DFT results

r2SCAN run on Co₂NiCuAl₄ (space group #99), point defect Pd_Ni, 1 of 4 replaced finished: density of states N(E) averaged over approximately E_F ± 0.4 eV = 0.335 states/eV per atom, DOS spin polarization near E_F = 17.57 %, net spin magnetisation per cell = 3.27 μ_B, maximum atom-resolved spin moment = 0.606 μ_B
HISS run on TiRhCu₄ (space group #216), point defect Hf_Ti, 1 of 4 replaced finished: density of states N(E) averaged over approximately E_F ± 0.4 eV = 0.491 states/eV per atom
r2SCAN+SOC run on SrPt2B (space group P3212), C substituting for B, 1 in 9 finished: density of states N(E) averaged over approximately E_F ± 0.4 eV = 0.339 states/eV per atom
r2SCAN+SOC run on Ag3BiSe4 (space group I-42m) finished: density of states N(E) averaged over approximately E_F ± 0.4 eV = 0.531 states/eV per atom
HSE06 run on CaAl₂PtPb (space group #42) finished: density of states N(E) averaged over approximately E_F ± 0.4 eV = 0.282 states/eV per atom, ω_max(Γ) of the simulation cell = 356.3 1/cm
r2SCAN run on C₁₀H₆As₄O₄ (space group #69) finished: density of states N(E) averaged over approximately E_F ± 0.4 eV = 0.054 states/eV per atom
r2SCAN+rVV10 run on ZrCo₃Si₂ (space group #191), neutral point defect Cᵢ, supercell size: 36 atoms finished: density of states N(E) averaged over approximately E_F ± 0.4 eV = 0.509 states/eV per atom
r2SCAN run on SrZn₂Al₆ (space group #123), neutral point defect Sr_Al (site 1 of 3), supercell size: 36 atoms finished: density of states N(E) averaged over approximately E_F ± 0.4 eV = 0.385 states/eV per atom
r2SCAN run on NiAs-type PtSn (space group #194), point defect W_Pt, 1 of 16 replaced finished: density of states N(E) averaged over approximately E_F ± 0.4 eV = 0.392 states/eV per atom
r2SCAN run on Sb₃Te₂ (space group #166), point defect I_Te, 1 of 26 replaced finished: density of states N(E) averaged over approximately E_F ± 0.4 eV = 0.472 states/eV per atom
HSE06 run on Sc₄SbTe₃ (space group #12), point defect I_Te (site 1 of 2), 1 of 18 replaced finished: density of states N(E) averaged over approximately E_F ± 0.4 eV = 0.530 states/eV per atom
vdW-DF2 run on MnCr₂Te₄ (space group #2) finished: density of states N(E) averaged over approximately E_F ± 0.4 eV = 0.633 states/eV per atom, maximum atom-resolved spin moment = 3.560 μ_B